DFT results

## rhombohedral SrCu2In [R-3m]
r2SCAN meta-GGA results
CIELAB lightness: 79
CIELAB red-green coordinate a*: 5
b* (CIELAB color): 8
CIELAB chroma C*: 10

## rhombohedral AgIn3Sn2S8 [R3m]
r2SCAN meta-GGA results
CIELAB lightness: 58
CIELAB red-green coordinate a*: 2
b* (CIELAB color): -4
CIELAB chroma C*: 4

## hexagonal Pu [P63/mmc]
r2SCAN meta-GGA results
CIELAB lightness: 84
CIELAB red-green coordinate a*: 2
b* (CIELAB color): 1
CIELAB chroma C*: 2

## hexagonal Zr4AgC3 [P63/mmc]
r2SCAN meta-GGA results
CIELAB lightness: 72
CIELAB red-green coordinate a*: 0.00
b* (CIELAB color): 2
CIELAB chroma C*: 2

## Rh2Sb [Fm-3m]
r2SCAN meta-GGA results
CIELAB lightness: 78
CIELAB red-green coordinate a*: 4
b* (CIELAB color): 14
CIELAB chroma C*: 14

## orthorhombic Sc3CuSi2 [Pnma]
r2SCAN meta-GGA results
CIELAB lightness: 77
CIELAB red-green coordinate a*: 0.00
b* (CIELAB color): 6
CIELAB chroma C*: 6

## tetragonal Sc2RuGa [P4/mmm]
r2SCAN meta-GGA results
CIELAB lightness: 76
CIELAB red-green coordinate a*: -1
b* (CIELAB color): 3
CIELAB chroma C*: 3

## orthorhombic MgPdPtAu [Pmmm]
r2SCAN meta-GGA results
CIELAB lightness: 83
CIELAB red-green coordinate a*: -1
b* (CIELAB color): 1
CIELAB chroma C*: 1

## orthorhombic PdGe2 [Cmce]
r2SCAN meta-GGA results
CIELAB lightness: 82
CIELAB red-green coordinate a*: 0.00
b* (CIELAB color): -2
CIELAB chroma C*: 2

## hexagonal Hf6CoSi2 [P-62m]
r2SCAN meta-GGA results
CIELAB lightness: 77
CIELAB red-green coordinate a*: 2
b* (CIELAB color): 2
CIELAB chroma C*: 2

## rhombohedral La4Zn3Sn [R-3m]
r2SCAN meta-GGA results
CIELAB lightness: 80
CIELAB red-green coordinate a*: 0.00
b* (CIELAB color): 0.00
CIELAB chroma C*: 0.00

## tetragonal MgCo3Ga2 [P4/mmm]
r2SCAN meta-GGA results
CIELAB lightness: 77
CIELAB red-green coordinate a*: 0.00
b* (CIELAB color): 4
CIELAB chroma C*: 4

## orthorhombic La2Rh2Ga [Immm]
r2SCAN meta-GGA results
CIELAB lightness: 74
CIELAB red-green coordinate a*: 3
b* (CIELAB color): -2
CIELAB chroma C*: 3

## L12 Pd3Au [Pm-3m]
r2SCAN meta-GGA results
CIELAB lightness: 84
CIELAB red-green coordinate a*: 1
b* (CIELAB color): 3
CIELAB chroma C*: 3

## MgCrNi6 [P4/mmm]
r2SCAN meta-GGA results
CIELAB lightness: 88
CIELAB red-green coordinate a*: 1
b* (CIELAB color): 5
CIELAB chroma C*: 5

## tetragonal Mn4CoIrSi2 [P-4m2]
r2SCAN meta-GGA results
CIELAB lightness: 76
CIELAB red-green coordinate a*: -1
b* (CIELAB color): -1
CIELAB chroma C*: 1

## hexagonal YPdBi [P63mc]
r2SCAN meta-GGA results
CIELAB lightness: 75
CIELAB red-green coordinate a*: -3
b* (CIELAB color): -2
CIELAB chroma C*: 3

## monoclinic MoP2 [C2/m]
r2SCAN meta-GGA results
CIELAB lightness: 73
CIELAB red-green coordinate a*: 0.00
b* (CIELAB color): 1
CIELAB chroma C*: 1

## tetragonal TlNi2S2 [I4/mmm]
r2SCAN meta-GGA results
CIELAB lightness: 66
CIELAB red-green coordinate a*: -12
CIELAB chroma C*: 14

## tetragonal TaAgAu2 [P4/mmm]
r2SCAN meta-GGA results
CIELAB lightness: 82
CIELAB red-green coordinate a*: 1
b* (CIELAB color): 12
CIELAB chroma C*: 12

## cubic MgNiPdGa [F-43m]
r2SCAN meta-GGA results
CIELAB lightness: 74
CIELAB red-green coordinate a*: -1
b* (CIELAB color): 1
CIELAB chroma C*: 1

## tetragonal Sr2Pd4ZnAs3 [P-4m2]
r2SCAN meta-GGA results
CIELAB lightness: 78
CIELAB red-green coordinate a*: -2
b* (CIELAB color): 18
CIELAB chroma C*: 18

## ZnIn2Sn [P4/mmm]
r2SCAN meta-GGA results
CIELAB lightness: 95
CIELAB red-green coordinate a*: -1
b* (CIELAB color): -1
CIELAB chroma C*: 1

## tetragonal LaSc [P4/mmm]
r2SCAN meta-GGA results
CIELAB lightness: 81
CIELAB red-green coordinate a*: 3
b* (CIELAB color): 3
CIELAB chroma C*: 4

## hexagonal YbCo6Ge6 [P6/mmm]
r2SCAN meta-GGA results
CIELAB lightness: 74
CIELAB red-green coordinate a*: 1
b* (CIELAB color): 2
CIELAB chroma C*: 2

## tetragonal EuCu6P2 [P4/mmm]
r2SCAN meta-GGA results
CIELAB lightness: 75
CIELAB red-green coordinate a*: -1
b* (CIELAB color): 11
CIELAB chroma C*: 11

## trigonal Gd2HfN3 [P-3m1]
r2SCAN meta-GGA results
CIELAB lightness: 39
CIELAB red-green coordinate a*: 3
b* (CIELAB color): -24
CIELAB chroma C*: 24

## Y2Ga3Ge [Pmm2]
r2SCAN meta-GGA results
CIELAB lightness: 81
CIELAB red-green coordinate a*: -1
b* (CIELAB color): 8
CIELAB chroma C*: 8

## Eu2O2Te [I4/mmm]
r2SCAN meta-GGA results
CIELAB lightness: 35
CIELAB red-green coordinate a*: -1
b* (CIELAB color): -13
CIELAB chroma C*: 13

## monoclinic Pt8GaSi2 [C2/m]
r2SCAN meta-GGA results
CIELAB lightness: 83
CIELAB red-green coordinate a*: -1
b* (CIELAB color): 3
CIELAB chroma C*: 3

## monoclinic Sc6Sn2BiTe3 [C2/m]
r2SCAN+rVV10 results
CIELAB lightness: 70
CIELAB red-green coordinate a*: 0.00
b* (CIELAB color): 2
CIELAB chroma C*: 2

## rhombohedral NbV2W2 [R-3m]
r2SCAN meta-GGA results
CIELAB lightness: 81
CIELAB red-green coordinate a*: 0.00
b* (CIELAB color): 3
CIELAB chroma C*: 3